Computed values

DFT (r2SCAN) gives Zr5Cr (P4/mmm, tetragonal) (remark: other calculations of this phase find no net moment) a total magnetic moment per formula unit of 2.68 μB. DFT (r2SCAN) gives DyTiSi (P4/nmm, tetragonal) (remark: 4f moments left out) a net magnetic moment of 0.46 μB per formula unit. DFT (r2SCAN) gives MnNb15O11 (P4/mmm, tetragonal) a total magnetic moment of 0.00 μB/formula unit. DFT-PBEsol gives MnRh (Pm-3m) (remark: other calculations of this phase find no net moment) a net moment of 4.05 μB/formula unit. DFT (r2SCAN) predicts that NaEuAlH6 (F-43m, cubic) has a total magnetic moment per formula unit of 7.00 μB. DFT (r2SCAN) gives ReIr3Pt2 (P2/m, monoclinic) a total spin moment per formula unit of 0.00 μB. HSE06+D3 gives Cs3AsSe3 (P2_13, cubic) a net moment of 0.00 μB/formula unit. DFT (r2SCAN) gives Ag31Pb2Cu16O4(PO4)15 (P1, triclinic) a net moment per formula unit of 0.00 μB. DFT (r2SCAN) predicts that LiPd2Be15 (R-3m, rhombohedral) has a total spin moment of 0.00 μB/formula unit. DFT (r2SCAN) gives Ca16NiSi7O32 (Cm, monoclinic) (remark: the magnetic order is undecided) a total magnetization per formula unit of 4.00 μ_B. r²SCAN+rVV10 gives Zr2CO6 (P-1) a total magnetic moment per formula unit of 0.00 μB. DFT (r2SCAN) gives MnCo7 (Fm-3m) a net moment of 15.85 μB/formula unit. DFT (r2SCAN) gives Hg3O2Cl2 (I2_13, cubic) a total spin moment of 0.00 μB/formula unit. DFT (r2SCAN) predicts that RbTbSe4 (P4/nbm, tetragonal) (remark: 4f moments left out) has a total spin moment per formula unit of 0.00 μB. r²SCAN+U gives pyrochlore Y2Ti2O7 a total magnetic moment of 0.00 μB per formula unit. rVV10 predicts that HfV2O4 (I4_1/amd, tetragonal) has a total spin moment of 0.00 μB/formula unit.